First-principles data

Formula  Method  Remark  Result
La2SiO5(100) with a CaO(100) overlayer  r2SCAN+rVV10  -  work of separation 0.81 J/m²; shortest nearest-neighbor distance across the interface 2.40 Å; interface dipole (ID) -0.20 eV
BaB2Se6(001) with a Ba2NF(0001) overlayer  r2SCAN+rVV10  -  work of separation 0.59 J/m²; shortest nearest-neighbor distance across the interface 2.52 Å; interface dipole (ID) -1.02 eV
Pna21 CdP2(100) on I41/a CaWO4(001)  r2SCAN+rVV10  -  work of separation 0.597 J/m²; shortest nearest-neighbor distance across the interface 2.49 Å; interface dipole (ID) 0.199 eV
tetragonal GeO2(100) with an IrO2(110) overlayer  r2SCAN+rVV10  this method failed a lab check: work of separation  work of separation 1.11 J/m²